DFT results

compound; symmetry; case; theory; remark; formation energy with Fermi level in mid gap [eV]
ordered Hf0.875Ti0.125O2; P1; native O interstitial (O_i), growth conditions giving the lowest defect formation energy; r²SCAN with HSE06 band edges; further charges may be stable; 1.99
Cu2CdSiS4; Pmn2_1; Mg-for-Cu substitution (Mg_Cu), growth conditions giving the lowest defect formation energy; r²SCAN with HSE06 band edges; further charges may be stable; 0.81
ruthenium sesquisilicide (Ru2Si3); Pbcn; Ge-for-Si substitution (Ge_Si), Wyckoff position 8d at (0.13, 0.4, 0.4), chemical potential limit that minimizes the defect formation energy; r²SCAN with HSE06 band edges; -; -0.01
In7GaO12; C2/c; Sn on In's site, site 4e at 0 0.71 0.25, in the growth that favours it most; r²SCAN with HSE06 band edges; Its formation energy is below zero at every Fermi level, so either the crystal takes up this defect in bulk, or a competing phase that would limit it isn't listed; -1.66
Ba3SrZn2W2O12; R3m; La on Sr's site, in the growth that favours it most; r²SCAN with HSE06 band edges; further charges may be stable; -0.71
stannite Cu2HgSiTe4; I-42m; Sm on Hg's site, in the growth that favours it most; r²SCAN+rVV10 with HSE06 band edges; -; 1.74
BiSb7Te12; C2/m; vanadium-for-Sb substitution, Wyckoff position 8j (0.1, 0.25, 0.81), chemical potential limit giving the lowest defect formation energy; r²SCAN+rVV10 with HSE06 band edges; further charges may be stable; 0.23
magnesium orthoborate (Mg3(BO3)2); Pnnm; O-site vacancy (V_O), lattice site 8h, frac. coords 0.2 0.7 0.36, in the growth limit where the defect forms most readily; r²SCAN with HSE06 band edges; -; 2.13
ordered AlSb0.5As0.5; I-42d; C-for-Sb substitution (C_Sb), growth conditions giving the lowest defect formation energy; r²SCAN+rVV10 with HSE06 band edges; -; 1.54
AgCd2AlS4; I-42m; Ag vacancy, in the growth that favours it most; r²SCAN with HSE06 band edges; further charges may be stable; 0.41
chalcopyrite cadmium germanium arsenide; -; H interstitial defect (H_i), growth conditions giving the lowest defect formation energy; r²SCAN+rVV10 with HSE06 band edges; -; 1.38
Cu2In2TeS3; C2; Mg on Cu's site, in the growth that favours it most; r²SCAN with HSE06 band edges; -; 0.33
MgBeO2; Pna21; Al on Be's site, in the growth that favours it most; r²SCAN with HSE06 band edges; further charges may be stable; -1.13
Ba2ZrTiO6; Fm-3m; F-for-O substitution (F_O), growth conditions giving the lowest defect formation energy; r²SCAN with HSE06 band edges; further charges may be stable; -1.38
M'-type lutetium tantalate; -; Lu on the Ta site (Lu_Ta), growth conditions giving the lowest defect formation energy; r²SCAN with HSE06 band edges; further charges may be stable; 0.54
fergusonite YNbO4; C2/c; Y vacancy, in the growth that favours it most; r²SCAN with HSE06 band edges; further charges may be stable; 2.36
La3Cu3Bi4; I-43d; Er on La's site, in the growth that favours it most; r²SCAN+rVV10 with HSE06 band edges; -; 0.31
AlSiSe3; P-31m; F on Se's site, in the growth that favours it most; r²SCAN+rVV10 with HSE06 band edges; further charges may be stable; 1.72
Hg2P2O7·2H2O; P-1; N-for-O substitution (N_O), 2i site at (0.12, 0.17, 0.56), in equilibrium with the host's decomposition products; r²SCAN with HSE06 band edges; -; 3.59
Cd4Te2SeS; I-42m; F-for-Te substitution (F_Te), growth conditions giving the lowest defect formation energy; r²SCAN+rVV10 with HSE06 band edges; -; 0.84
3C-SiC; F-43m; Na on Si's site, in the growth that favours it most; r²SCAN with HSE06 band edges; further charges may be stable; 6.32
ZnTaO3F; P-1; Co-for-Zn substitution (Co_Zn), growth conditions giving the lowest defect formation energy; r²SCAN with HSE06 band edges; further charges may be stable; 0.25
ZnAlSbTe; R3m; Al on Zn's site, in the growth that favours it most; r²SCAN+rVV10 with HSE06 band edges; -; 0.49
Mg2Al2Se5; P-3m1; Se on the Al site (Se_Al), growth conditions giving the lowest defect formation energy; r²SCAN+rVV10 with HSE06 band edges; further charges may be stable; 0.85